## cubic Li2LaIn (space group Fm-3m, no. 225)
PBE results
unit cell volume: 362.2 Å³
number of formula units Z: 4
volume per atom: 22.64 Å³

## Ga2SeS (space group P-6m2)
LDA results
unit cell volume (8 atoms): 177.5 Å³

## TaNb3C2P2 (space group P3m1)
r2SCAN results
unit cell volume: 108.9 Å³
number of formula units Z: 1
volume per atom: 13.61 Å³

## tetragonal Hf2TiCN2 (space group I4/mmm, no. 139)
PBEsol results
unit cell volume (12 atoms): 132.5 Å³
volume per atom: 11.04 Å³

## tetragonal MgHfIr2 (space group P4/mmm, no. 123)
r2SCAN results
unit cell volume: 64.36 Å³
number of formula units Z: 1

## LiBC4N4 (space group P-43m)
r2SCAN+rVV10 results
unit cell volume: 163.0 Å³
number of atoms in the cell: 10

## trigonal PdNiIn2Sn4 (space group P-3m1, no. 164)
SevenNet-l3i5 (machine-learned potential) results
unit cell volume (Z = 1): 192.1 Å³

## monoclinic Y2Be2FeSi2O10 (space group P21/c, no. 14)
r2SCAN+U results
unit cell volume (34 atoms): 353.9 Å³

## rhombohedral SnPbSi6 (space group R3m, no. 160)
PBE results
unit cell volume (hexagonal axes, 24 atoms): 583.0 Å³

## GaAl3PSb3 (space group Cm)
HSE12s results
unit cell volume (16 atoms): 428.0 Å³
volume per atom: 26.75 Å³

## monoclinic In2Ga4Te3S3 (space group Cm, no. 8)
MACE-MPA-0+D3(BJ) (machine-learned potential) results
unit cell volume: 633.3 Å³
number of formula units Z: 2

## monoclinic Nb3WC2 (space group Cm, no. 8)
PET-OMat-S (machine-learned potential) results
unit cell volume (Z = 2): 166.1 Å³
volume per atom: 13.85 Å³

## monoclinic SnSi2O6 (space group C2, no. 5)
PBE results
unit cell volume (18 atoms): 267.9 Å³
volume per atom: 14.89 Å³

## orthorhombic SiS2 (space group Pnnm, no. 58)
rSCAN results
unit cell volume: 102.5 Å³
number of formula units Z: 2

## orthorhombic W5Mo2 (space group Fmmm, no. 69)
PET-OMAD-S (machine-learned potential) results
unit cell volume (28 atoms): 436.9 Å³

## tetragonal AgGaSn (space group I4mm, no. 107)
PBEsol results
unit cell volume: 120.3 Å³
number of atoms in the cell: 6

## trigonal TlAcUO6 (space group P-31c, no. 163)
r2SCAN results
unit cell volume: 302.8 Å³
number of atoms in the cell: 18

## LiAuAs2 (space group C2/m)
r2SCAN results
unit cell volume (8 atoms): 170.0 Å³
volume per atom: 21.25 Å³

## triclinic C10H15N3S8 (space group P1, no. 1)
rVV10 results
unit cell volume (Z = 1): 457.2 Å³

## BaAcTe2 (space group P63/mmc)
PBEsol results
unit cell volume: 306.9 Å³
number of formula units Z: 2

## L12 TaCo3
OFR2 results
unit cell volume: 46.28 Å³
number of formula units Z: 1

## orthorhombic V6Mo3ZnW2 (space group Immm, no. 71)
MACE-MPA-0 (machine-learned potential) results
unit cell volume (24 atoms): 346.7 Å³

## GeSeTe (space group I212121)
r2SCAN results
unit cell volume (Z = 4): 385.9 Å³

## monoclinic AgMnO2 (space group P2/c, no. 13)
r2SCAN results
remark: doubtful
unit cell volume: 96.82 Å³
number of atoms in the cell: 8
volume per atom: 12.10 Å³

## Si2C (space group I-4m2)
r2SCAN results
unit cell volume (Z = 4): 156.5 Å³

## wurtzite-stannite Cu2CdSiS4
optB88-vdW results
unit cell volume: 313.1 Å³
number of formula units Z: 2

## tetragonal Mn2B (space group I4/mcm, no. 140)
HSE06 results
unit cell volume (12 atoms): 100.2 Å³

## CoPtAs (space group F-43m)
PBEsol results
unit cell volume (12 atoms): 176.4 Å³

## La2NiGa10 (space group I4/mmm)
r2SCAN results
unit cell volume: 491.9 Å³
number of formula units Z: 2

## AlSb (space group P63/mmc)
r2SCAN results
unit cell volume: 93.53 Å³
number of atoms in the cell: 4
volume per atom: 23.38 Å³

## monoclinic K16Bi7ScCl40 (space group Cm, no. 8)
HSEsol results
unit cell volume (128 atoms): 3418 Å³

## tetragonal BeCN2 (space group I-42d, no. 122)
r2SCAN results
unit cell volume: 301.9 Å³
number of formula units Z: 8